Computed values

According to DFT (r2SCAN), a dilute Co dopant in CoIr16Si15 (Cm) (remark: with the Co on Ir) has a solution energy E_sol of the solute of -0.26 eV, a dopant solution energy at the solubility limit of 0.10 eV, a solute misfit volume ΔV of -3.4 Å^3 and a vacancy–solute binding energy E_b of -0.22 eV.